DFT results

At the HSE06 level, Rb2GeBr2F4 (space group I4/mmm) shows a calculated band-gap energy of 5.30 eV.

According to HSE06+D3, HI3 (space group P21/m) (at 6 GPa) has a calculated band-gap energy of 0.79 eV.

At the r2SCAN+rVV10 level, C12H8Ca2O6 (space group P21/c) shows a calculated band-gap energy of 2.81 eV.

At the HISS+SOC level, the (11-20) face of In3Ga2P2Sb3 (space group R3m) (film thickness 4.3 Å) shows a calculated band-gap energy of 2.06 eV.

At the OFR2 level, YO (yttrium(II) oxide) (space group R-3m) shows a calculated band-gap energy of 0.00 eV.

At the HSE06 level, the (100) face of SrMgAg5 (space group I-4m2) (film thickness 3.6 Å) shows a calculated band-gap energy of 0.00 eV.

At the HSE06 level, Tl3Pu2TiTe6 (space group C2/m) shows a calculated band-gap energy of 0.78 eV.

At the r2SCAN level, Ca3WN3 (space group P63/m) shows a calculated band-gap energy of 0.00 eV.